Calculated properties

Compound, Space group, Method, Result
Sb3SeS3, No. 2, r2SCAN+rVV10, "resistivity × MFP, worst axis 327 ×10⁻¹⁶ Ω m²"
Nb2BS MAX phase, -, r2SCAN meta-GGA, "resistivity × MFP, worst axis 17.9 ×10⁻¹⁶ Ω m²"
PtAuInTe3, Cmcm, r2SCAN+rVV10, "resistivity × MFP, worst axis 25.9 ×10⁻¹⁶ Ω m²"
MnPd5Al, No. 123, r2SCAN meta-GGA, "resistivity × MFP, worst axis 19.7 ×10⁻¹⁶ Ω m²"
Y2CuZn16, No. 160, r2SCAN meta-GGA, "resistivity × MFP, worst axis 20.7 ×10⁻¹⁶ Ω m²"
YGe, Pnma, r2SCAN meta-GGA, "resistivity × MFP, worst axis 51.1 ×10⁻¹⁶ Ω m²"
ErPd2Ge, Pnma, r2SCAN meta-GGA, "resistivity × MFP, worst axis 46.9 ×10⁻¹⁶ Ω m²"
Zr6PdP2, No. 189, r2SCAN meta-GGA, "resistivity × MFP, worst axis 27.5 ×10⁻¹⁶ Ω m²"
Sc2AgAuSn2, Pm, r2SCAN meta-GGA, "resistivity × MFP, worst axis 506 ×10⁻¹⁶ Ω m²"
Nb3Be2, No. 127, r2SCAN meta-GGA, "resistivity × MFP, worst axis 10.8 ×10⁻¹⁶ Ω m²"
Ti2VPtC, No. 123, r2SCAN meta-GGA, "resistivity × MFP, worst axis 23.2 ×10⁻¹⁶ Ω m²"
YMnGa2, Cmcm, r2SCAN meta-GGA, "resistivity × MFP, worst axis 24.6 ×10⁻¹⁶ Ω m²; spin polarisation of the current 0.0 %"
MgRh2Ga2, No. 127, r2SCAN meta-GGA, "resistivity × MFP, worst axis 15.1 ×10⁻¹⁶ Ω m²"
Ca4PdSn, No. 15, r2SCAN meta-GGA, "resistivity × MFP, worst axis 50.2 ×10⁻¹⁶ Ω m²; spin polarisation of the current 22 %"
Ru5Rh, No. 38, r2SCAN meta-GGA, "resistivity × MFP, worst axis 9.73 ×10⁻¹⁶ Ω m²"
Ca2In5Bi, No. 55, r2SCAN meta-GGA, "resistivity × MFP, worst axis 15.8 ×10⁻¹⁶ Ω m²"